DFT results

sodium magnesium nickel hydride Na2Mg2NiH6 (Pnma), missing Mg atom (v_{Mg}), in equilibrium with the phases into which the crystal would decompose | r2SCAN with HSE06 band edges (remark: further charges may be stable) | E_form (E_F at midgap): 1.68 eV
C19H17NO2 (P-1) | r2SCAN+rVV10 | n(C 2p) per atom summed over filled states: 2.8 | C 2p-band center vs. VBM (occupied states): -4.61 eV | n(H 1s) per atom summed over filled states: 0.7 | H 1s-band center vs. VBM (occupied states): -5.40 eV | n(O 2p) per atom summed over filled states: 4.6 | O 2p-band center vs. VBM (occupied states): -3.64 eV
Lu3Zr/a-SiO2 | r2SCAN with HSE06 band edges (remark: a learned potential made the glass; doubtful) | p-SBH: 5.945 eV
yttrium aluminum chloride YAlCl6 (C2) | r2SCAN+D3(BJ) | electron effective mass m*: 1.24 m0